Simulation summary

formula; symmetry; theory; remark; result
iron(II) fluoride; P42/mnm; DFT (PBEsol); not the ground state; "cell volume (Z = 2) 70.13 Å³; volume per atom 11.69 Å³"
RhAg; P3m1; DFT (PBEsol); -; cell volume (4 atoms) 60.01 Å³
Ca2H3Cl; P-3m1; r2SCAN meta-GGA; -; "cell volume (Z = 1) 83.82 Å³; volume per atom 13.97 Å³"
SnNbO3; P-1; r2SCAN+rVV10; -; cell volume (10 atoms) 160.4 Å³
SiGe5N8; Pm; DFT-LDA; -; "cell volume 162.4 Å³; number of formula units Z 1"
SnSe3; P4/mmm; r2SCAN meta-GGA; -; cell volume (4 atoms) 98.22 Å³
α-ThC2; C2/c; HSE06+D3; -; cell volume (12 atoms) 179.5 Å³
Sr2ZrRuO6; P4/mmm; DFT (PBEsol); not the ground state; "cell volume (Z = 1) 129.7 Å³; volume per atom 12.97 Å³"
Sr3TiO5; P4/ncc; r2SCAN meta-GGA; -; "cell volume (Z = 4) 577.8 Å³; volume per atom 16.05 Å³"
Eu3PI3; R-3c; r2SCAN+rVV10; -; cell volume (hexagonal axes, 42 atoms) 1449 Å³
Y12Hf11WN24; P-3m1; r2SCAN meta-GGA; -; "cell volume 613.9 Å³; number of formula units Z 1; volume per atom 12.79 Å³"
In2Ga2As3Sb; P3m1; rev-vdW-DF2; -; "cell volume 222.2 Å³; number of formula units Z 1"
rock salt sodium fluoride; Fm-3m; DFT (PBEsol); -; "cell volume 99.13 Å³; number of atoms in the cell 8"
Nb2Co3Rh3; Fmmm; r2SCAN meta-GGA; -; "cell volume 421.4 Å³; number of formula units Z 4"
SiGeO4; C2221; DFT (PBEsol); -; "cell volume 350.0 Å³; number of formula units Z 4; volume per atom 14.58 Å³"
TiV5C4; C2/m; r2SCAN meta-GGA; -; "cell volume 210.0 Å³; number of atoms in the cell 20; volume per atom 10.50 Å³"